Simulation summary

crystal	symmetry	method	density of states N(E) averaged over approximately E_F ± 0.2 eV [states/eV per atom]
GaLiPbZn2	No. 119	HSE06	0.247